[r2SCAN] YPd4Si2 (Pnma), (410) facet: N2 adsorption energy ΔE_ads in the molecular state from r2SCAN = -0.41 eV